Calculated properties

r2SCAN+DMFT at 600 K with a fixed double counting predicts that HfCoSn (space group No. 189) (remark: with mostly assumed scattering) has a paramagnet's electronic thermal conductivity at 600 K by DMFT of 10.4 W/(m K).
r2SCAN+DMFT at 600 K with a fixed double counting predicts that Sc3Co2In4 (space group P-6) (remark: with mostly assumed scattering) has a paramagnet's electronic thermal conductivity at 600 K by DMFT of 14.1 W/(m K).